Computed values

Task: estimate the r²SCAN+rVV10 result for rhombohedral NiFe (space group R-3m, #166) (remark: doubtful: it includes the strain energy of another functional's geometry).
Answer: relative energy E_rel (reference: P42/mmc structure) 88.67 meV/atom